Simulation summary

| Formula | Space group | Theory | Unit-cell volume (36 atoms) [Å³] |
|---|---|---|---|
| HfOsSi | Ama2 | r2SCAN | 560.9 |